{"compound": "Ga2Ba3O6", "space_group": "I4/mmm", "system": "hole carriers", "method": "HSE06 + SOC", "highest power factor over relaxation time (300 K) [×10¹⁰ W/(m K² s)]": 10, "highest power factor over relaxation time (600 K) [×10¹⁰ W/(m K² s)]": 31, "highest power factor over relaxation time (900 K) [×10¹⁰ W/(m K² s)]": 52}
{"compound": "W2YLiO8", "space_group": "P2/c", "system": "hole carriers", "method": "r²SCAN + SOC", "highest power factor over relaxation time (300 K) [×10¹⁰ W/(m K² s)]": 7.9}
{"compound": "Mg3Se2S", "space_group": "Immm", "system": "electrons as charge carriers", "method": "r²SCAN + SOC", "highest power factor over relaxation time (300 K) [×10¹⁰ W/(m K² s)]": 7.4, "highest power factor over relaxation time (600 K) [×10¹⁰ W/(m K² s)]": 20, "highest power factor over relaxation time (900 K) [×10¹⁰ W/(m K² s)]": 37}
{"compound": "double perovskite UMgBa2O6", "system": "hole carriers", "method": "HSE06 + SOC", "remark": "The holes are so heavy that they may hop rather than move in bands, which the calculation assumes", "highest power factor over relaxation time (300 K) [×10¹⁰ W/(m K² s)]": 27, "highest power factor over relaxation time (600 K) [×10¹⁰ W/(m K² s)]": 27, "highest power factor over relaxation time (900 K) [×10¹⁰ W/(m K² s)]": 26}
{"compound": "Pb3ZrTi2O9", "space_group": "Cm", "system": "electrons", "method": "HSE06 + SOC", "highest power factor over relaxation time (300 K) [×10¹⁰ W/(m K² s)]": 15, "highest power factor over relaxation time (600 K) [×10¹⁰ W/(m K² s)]": 33, "highest power factor over relaxation time (900 K) [×10¹⁰ W/(m K² s)]": 46}
{"compound": "arsenopyrite-type RhP2", "system": "electrons as charge carriers", "method": "HSE06 + SOC", "highest power factor over relaxation time (with a coefficient of at least 100 microvolt per K, 300 K) [×10¹⁰ W/(m K² s)]": 16}
{"compound": "RhBi2AgO6", "space_group": "R3", "system": "electrons as charge carriers", "method": "HSE06 + SOC", "highest power factor over relaxation time (300 K) [×10¹⁰ W/(m K² s)]": 13, "highest power factor over relaxation time (600 K) [×10¹⁰ W/(m K² s)]": 32, "highest power factor over relaxation time (900 K) [×10¹⁰ W/(m K² s)]": 45}
{"compound": "PdMgLa2O6", "space_group": "P21/c", "system": "hole carriers", "method": "HSE06 + SOC", "highest power factor over relaxation time (300 K) [×10¹⁰ W/(m K² s)]": 12, "highest power factor over relaxation time (600 K) [×10¹⁰ W/(m K² s)]": 18, "highest power factor over relaxation time (900 K) [×10¹⁰ W/(m K² s)]": 18}
{"compound": "perovskite ZnNaF3", "system": "hole carriers", "method": "HSE06 + SOC", "highest power factor over relaxation time (300 K) [×10¹⁰ W/(m K² s)]": 36, "highest power factor over relaxation time (600 K) [×10¹⁰ W/(m K² s)]": 64, "highest power factor over relaxation time (900 K) [×10¹⁰ W/(m K² s)]": 80}
{"compound": "C8H10K4O13", "space_group": "C2", "system": "hole carriers", "method": "r²SCAN + SOC", "remark": "The holes are so heavy that they may hop rather than move in bands, which the calculation assumes", "highest power factor over relaxation time (300 K) [×10¹⁰ W/(m K² s)]": 4.7, "highest power factor over relaxation time (600 K) [×10¹⁰ W/(m K² s)]": 5.2, "highest power factor over relaxation time (900 K) [×10¹⁰ W/(m K² s)]": 5.2}
{"compound": "Pt3ZnO6", "space_group": "Cmmm", "system": "electrons as charge carriers", "method": "HSE06 + SOC", "highest power factor over relaxation time (300 K) [×10¹⁰ W/(m K² s)]": 17, "highest power factor over relaxation time (600 K) [×10¹⁰ W/(m K² s)]": 39, "highest power factor over relaxation time (900 K) [×10¹⁰ W/(m K² s)]": 54}
{"compound": "GeP2S6", "space_group": "R3", "system": "hole carriers", "method": "HSE06 + SOC", "highest power factor over relaxation time (300 K) [×10¹⁰ W/(m K² s)]": 36, "highest power factor over relaxation time (600 K) [×10¹⁰ W/(m K² s)]": 54, "highest power factor over relaxation time (900 K) [×10¹⁰ W/(m K² s)]": 59}
{"compound": "C2H6N4NaO4P", "space_group": "C2/c", "system": "hole carriers", "method": "HSE06 + SOC", "remark": "The holes are so heavy that they may hop rather than move in bands, which the calculation assumes", "highest power factor over relaxation time (300 K) [×10¹⁰ W/(m K² s)]": 7.0, "highest power factor over relaxation time (600 K) [×10¹⁰ W/(m K² s)]": 7.3, "highest power factor over relaxation time (900 K) [×10¹⁰ W/(m K² s)]": 6.9}
{"compound": "KSb2", "space_group": "C2/m", "system": "electrons as charge carriers", "method": "r²SCAN + SOC", "remark": "The undoped crystal's own electrons and holes change the coefficient by 10 μV/K or more up to 10¹⁸ per cm³ at 600 K and up to 10¹⁹ at 900 K, and the second set's often at heavier doping and lower temperature too. Those values hang on the gap, and on giving electrons and holes the same relaxation time. r2SCAN usually makes a gap too narrow. HSE06 gives these bands a gap of 0.64 eV", "highest power factor over relaxation time (300 K) [×10¹⁰ W/(m K² s)]": 8.5, "highest power factor over relaxation time (600 K) [×10¹⁰ W/(m K² s)]": 25, "highest power factor over relaxation time (900 K) [×10¹⁰ W/(m K² s)]": 42}
{"compound": "BeNa2B2O5", "space_group": "C2/c", "system": "hole carriers", "method": "r²SCAN + SOC", "remark": "The holes are so heavy that they may hop rather than move in bands, which the calculation assumes", "highest power factor over relaxation time (300 K) [×10¹⁰ W/(m K² s)]": 12, "highest power factor over relaxation time (600 K) [×10¹⁰ W/(m K² s)]": 15, "highest power factor over relaxation time (900 K) [×10¹⁰ W/(m K² s)]": 15}
{"compound": "InSr", "space_group": "Fdd2", "system": "hole carriers", "method": "r²SCAN + SOC", "remark": "The undoped crystal's own electrons and holes change the coefficient by 10 μV/K or more up to 10²⁰ per cm³ at 300 K, up to 10²¹ at 600 K and up to 10²¹ at 900 K, and the second set's often at heavier doping and lower temperature too. Those values, of which some even have their sign reversed, hang on the overlap, and on giving electrons and holes the same relaxation time. r2SCAN can close a real gap. HSE06 gives these bands no gap", "highest power factor over relaxation time (300 K) [×10¹⁰ W/(m K² s)]": 6.1, "highest power factor over relaxation time (600 K) [×10¹⁰ W/(m K² s)]": 8.9, "highest power factor over relaxation time (900 K) [×10¹⁰ W/(m K² s)]": 3.6}
{"compound": "Ge8Te7Se", "space_group": "R3m", "system": "electrons", "method": "r²SCAN + SOC", "remark": "The undoped crystal's own electrons and holes change the coefficient by 10 μV/K or more up to 10¹⁹ per cm³ at 600 K and up to 10¹⁹ at 900 K, and the second set's often at heavier doping and lower temperature too. Those values, of which some even have their sign reversed, hang on the gap, and on giving electrons and holes the same relaxation time. r2SCAN usually makes a gap too narrow. HSE06 gives these bands a gap of 0.52 eV", "highest power factor over relaxation time (with a coefficient of at least 100 microvolt per K, 300 K) [×10¹⁰ W/(m K² s)]": 2.7}
{"compound": "SnSe2", "space_group": "R-3m", "system": "electrons", "method": "r²SCAN + SOC", "remark": "The undoped crystal's own electrons and holes change the coefficient by 10 μV/K or more up to 10¹⁸ per cm³ at 600 K and up to 10¹⁹ at 900 K, and the second set's often at heavier doping and lower temperature too. Those values hang on the gap, and on giving electrons and holes the same relaxation time. r2SCAN usually makes a gap too narrow. HSE06 gives these bands a gap of 0.95 eV", "highest power factor over relaxation time (300 K) [×10¹⁰ W/(m K² s)]": 8.5, "highest power factor over relaxation time (600 K) [×10¹⁰ W/(m K² s)]": 23, "highest power factor over relaxation time (900 K) [×10¹⁰ W/(m K² s)]": 41}
{"compound": "SrZn(OH)4·H2O", "space_group": "P-1", "system": "electrons as charge carriers", "method": "HSE06 + SOC", "highest power factor over relaxation time (300 K) [×10¹⁰ W/(m K² s)]": 2.8, "highest power factor over relaxation time (600 K) [×10¹⁰ W/(m K² s)]": 7.9, "highest power factor over relaxation time (900 K) [×10¹⁰ W/(m K² s)]": 14}
{"compound": "NiScP", "space_group": "Pnma", "system": "hole carriers", "method": "r²SCAN + SOC", "remark": "The undoped crystal's own electrons and holes change the coefficient by 10 μV/K or more up to 10²⁰ per cm³ at 300 K, up to 10²⁰ at 600 K and up to 10²¹ at 900 K, and the second set's often at heavier doping and lower temperature too. Those values, of which some even have their sign reversed, hang on the overlap, and on giving electrons and holes the same relaxation time. r2SCAN can close a real gap. HSE06 gives these bands no gap", "highest power factor over relaxation time (300 K) [×10¹⁰ W/(m K² s)]": 3.5, "highest power factor over relaxation time (600 K) [×10¹⁰ W/(m K² s)]": 8.2, "highest power factor over relaxation time (900 K) [×10¹⁰ W/(m K² s)]": 10}
{"compound": "YSnF7", "space_group": "P21/c", "system": "electrons", "method": "HSE06 + SOC", "highest power factor over relaxation time (300 K) [×10¹⁰ W/(m K² s)]": 3.4, "highest power factor over relaxation time (600 K) [×10¹⁰ W/(m K² s)]": 9.6, "highest power factor over relaxation time (900 K) [×10¹⁰ W/(m K² s)]": 15}
{"compound": "AlSb", "system": "hole carriers", "method": "r²SCAN + SOC", "highest power factor over relaxation time (300 K) [×10¹⁰ W/(m K² s)]": 5.5, "highest power factor over relaxation time (600 K) [×10¹⁰ W/(m K² s)]": 19, "highest power factor over relaxation time (900 K) [×10¹⁰ W/(m K² s)]": 41}
{"compound": "orthorhombic antiperovskite Ba3GeO", "system": "hole carriers", "method": "r²SCAN + SOC", "remark": "The undoped crystal's own electrons and holes change the coefficient by 10 μV/K or more up to 10¹⁹ per cm³ at 600 K and up to 10²⁰ at 900 K, and the second set's often at heavier doping and lower temperature too. Those values hang on the gap, and on giving electrons and holes the same relaxation time. r2SCAN usually makes a gap too narrow. HSE06 gives these bands a gap of 0.57 eV", "highest power factor over relaxation time (300 K) [×10¹⁰ W/(m K² s)]": 15, "highest power factor over relaxation time (600 K) [×10¹⁰ W/(m K² s)]": 38, "highest power factor over relaxation time (900 K) [×10¹⁰ W/(m K² s)]": 55}
{"compound": "CaSr8P6", "space_group": "R-3", "system": "hole carriers", "method": "HSE06 + SOC", "highest power factor over relaxation time (300 K) [×10¹⁰ W/(m K² s)]": 5.1, "highest power factor over relaxation time (600 K) [×10¹⁰ W/(m K² s)]": 12, "highest power factor over relaxation time (900 K) [×10¹⁰ W/(m K² s)]": 20}